Simulation summary

| crystal | space group | system | method | result |
|---|---|---|---|---|
| TaGa3Sr3Si2O14 | P321 | at T = 600 K | r2SCAN | median free path ℓ of the phonons that carry heat 5.2 nm; median phonon group velocity (heat-carrying modes) 2.4 km s⁻¹; median relaxation time τ of the heat carriers 2.1 ps |
| BaSnB2O6 | R-3 | at T = 300 K | r2SCAN | median free path ℓ of the phonons that carry heat 27 nm; median phonon group velocity (heat-carrying modes) 2.6 km s⁻¹; median relaxation time τ of the heat carriers 10 ps |
| BaGe2As2 | P42mc | at T = 600 K | r2SCAN+rVV10 | median free path ℓ of the phonons that carry heat 28 nm; median phonon group velocity (heat-carrying modes) 2.2 km s⁻¹; median relaxation time τ of the heat carriers 12 ps |
| LaAgO3 | Pbcm | at 300 K | r2SCAN | median free path ℓ of the phonons that carry heat 70 nm; median phonon group velocity (heat-carrying modes) 2.6 km s⁻¹; median relaxation time τ of the heat carriers 25 ps |
| AlNiMnTi | F-43m | at T = 300 K | r2SCAN | median free path ℓ of the phonons that carry heat 40 nm; median phonon group velocity (heat-carrying modes) 3.7 km s⁻¹; median relaxation time τ of the heat carriers 13 ps |
| thiospinel MnCo2S4 | - | at T = 600 K | r2SCAN | median free path ℓ of the phonons that carry heat 50 nm; median phonon group velocity (heat-carrying modes) 3.2 km s⁻¹; median relaxation time τ of the heat carriers 15 ps |
| In2BaSe2S2 | Cccm | at T = 300 K | r2SCAN+rVV10 | median free path ℓ of the phonons that carry heat 48 nm; median phonon group velocity (heat-carrying modes) 1.7 km s⁻¹; median relaxation time τ of the heat carriers 26 ps |
| V8N | P42/mnm | at 600 K | r2SCAN | median free path ℓ of the phonons that carry heat 25 nm; median phonon group velocity (heat-carrying modes) 3.0 km s⁻¹; median relaxation time τ of the heat carriers 9.4 ps |
| LiNbO3-type SnZnO3 | - | at T = 300 K | r2SCAN | median free path ℓ of the phonons that carry heat 57 nm; median phonon group velocity (heat-carrying modes) 3.3 km s⁻¹; median relaxation time τ of the heat carriers 16 ps |
| InGeTe3 | P-31m | at T = 300 K | r2SCAN+rVV10 | median free path ℓ of the phonons that carry heat 35 nm; median phonon group velocity (heat-carrying modes) 1.8 km s⁻¹; median relaxation time τ of the heat carriers 17 ps |
| FeCo2GeO6 | R3 | at T = 300 K | r2SCAN+U | median free path ℓ of the phonons that carry heat 77 nm; median phonon group velocity (heat-carrying modes) 3.9 km s⁻¹; median relaxation time τ of the heat carriers 15 ps |
| Cu2Ca3O5 | Immm | at T = 300 K | r2SCAN | median free path ℓ of the phonons that carry heat 12 nm; median phonon group velocity (heat-carrying modes) 3.8 km s⁻¹; median relaxation time τ of the heat carriers 3.6 ps |
| BaMn(PO4)2 | C2/m | at 600 K | r2SCAN+U | median free path ℓ of the phonons that carry heat 1.6 nm; median phonon group velocity (heat-carrying modes) 2.5 km s⁻¹; median relaxation time τ of the heat carriers 0.60 ps |
| MoCuO4 | P-1 | at T = 600 K | r2SCAN | median free path ℓ of the phonons that carry heat 9.1 nm; median phonon group velocity (heat-carrying modes) 2.9 km s⁻¹; median relaxation time τ of the heat carriers 3.0 ps |
| SrSc2O4 | Fd-3m | at 600 K | r2SCAN | median free path ℓ of the phonons that carry heat 15 nm; median phonon group velocity (heat-carrying modes) 3.4 km s⁻¹; median relaxation time τ of the heat carriers 3.5 ps |
| WNi4 | I4/m | at 600 K | r2SCAN | median free path ℓ of the phonons that carry heat 8.0 nm; median phonon group velocity (heat-carrying modes) 2.7 km s⁻¹; median relaxation time τ of the heat carriers 3.2 ps |
| V4MgS8 | F-43m | at T = 300 K | r2SCAN | median free path ℓ of the phonons that carry heat 100 nm; median phonon group velocity (heat-carrying modes) 3.2 km s⁻¹; median relaxation time τ of the heat carriers 25 ps |
| ZnCuF4 | C2/c | at T = 300 K | r2SCAN | median free path ℓ of the phonons that carry heat 9.1 nm; median phonon group velocity (heat-carrying modes) 2.2 km s⁻¹; median relaxation time τ of the heat carriers 4.0 ps |
| MoNa3O4Cl | P4/nmm | at T = 300 K | r2SCAN | median free path ℓ of the phonons that carry heat 4.9 nm; median phonon group velocity (heat-carrying modes) 2.2 km s⁻¹ |
| TiCrAsO6 | P-31c | at T = 600 K | r2SCAN+U | median free path ℓ of the phonons that carry heat 26 nm; median phonon group velocity (heat-carrying modes) 4.4 km s⁻¹; median relaxation time τ of the heat carriers 4.6 ps |
| EuCsSiS4 | P212121 | at T = 600 K | r2SCAN+rVV10 | median free path ℓ of the phonons that carry heat 8.5 nm; median phonon group velocity (heat-carrying modes) 1.6 km s⁻¹; median relaxation time τ of the heat carriers 4.9 ps |
| Bi2CeLi3 | P-3m1 | at T = 300 K | r2SCAN | median free path ℓ of the phonons that carry heat 50 nm; median phonon group velocity (heat-carrying modes) 1.7 km s⁻¹; median relaxation time τ of the heat carriers 28 ps |
| In8SbAs7 | F-43m | at T = 600 K | r2SCAN+rVV10 | median free path ℓ of the phonons that carry heat 150 nm; median phonon group velocity (heat-carrying modes) 2.2 km s⁻¹; median relaxation time τ of the heat carriers 82 ps |
| SrGa2Se4 | Cccm | at 600 K | r2SCAN+rVV10 | median free path ℓ of the phonons that carry heat 13 nm; median phonon group velocity (heat-carrying modes) 1.9 km s⁻¹; median relaxation time τ of the heat carriers 6.6 ps |
| Li2ZnGeO4 | Pc | at 600 K | r2SCAN | median free path ℓ of the phonons that carry heat 44 nm; median phonon group velocity (heat-carrying modes) 3.1 km s⁻¹; median relaxation time τ of the heat carriers 12 ps |
| CaFe3O(PO4)3 | P21/m | at 600 K | r2SCAN+U | median free path ℓ of the phonons that carry heat 5.5 nm; median phonon group velocity (heat-carrying modes) 2.9 km s⁻¹; median relaxation time τ of the heat carriers 1.9 ps |
| TeO3 | C2/m | at T = 300 K | r2SCAN+rVV10 | median free path ℓ of the phonons that carry heat 140 nm; median phonon group velocity (heat-carrying modes) 4.6 km s⁻¹; median relaxation time τ of the heat carriers 34 ps |
| pyroxene CoCaGe2O6 | - | at T = 600 K | r2SCAN+U | median free path ℓ of the phonons that carry heat 10 nm; median phonon group velocity (heat-carrying modes) 3.1 km s⁻¹; median relaxation time τ of the heat carriers 2.9 ps |
| MgCaSrAsP | Cmc21 | at T = 300 K | r2SCAN+rVV10 | median free path ℓ of the phonons that carry heat 37 nm; median phonon group velocity (heat-carrying modes) 2.7 km s⁻¹; median relaxation time τ of the heat carriers 11 ps |
| Mn2Ti3O8 | C2/m | at 300 K | r2SCAN+U | median free path ℓ of the phonons that carry heat 22 nm; median phonon group velocity (heat-carrying modes) 4.1 km s⁻¹; median relaxation time τ of the heat carriers 4.6 ps |
| tetragonal PdO | P42/mmc | at T = 600 K | r2SCAN | median free path ℓ of the phonons that carry heat 49 nm; median phonon group velocity (heat-carrying modes) 3.0 km s⁻¹; median relaxation time τ of the heat carriers 13 ps |
| Ta4FeCoO12 | Cmmm | at T = 300 K | r2SCAN+U | median free path ℓ of the phonons that carry heat 23 nm; median phonon group velocity (heat-carrying modes) 2.7 km s⁻¹; median relaxation time τ of the heat carriers 6.9 ps |